Ca5Al (C2/m) was studied in r2SCAN, where its log moment slope with log volume equals -2.38 and its hydrostatic bulk modulus equals 19.9 GPa. Sc2FeGe2 (C2/m) was studied in r2SCAN, where its log moment slope with log volume equals 1.21 and its hydrostatic bulk modulus equals 102 GPa.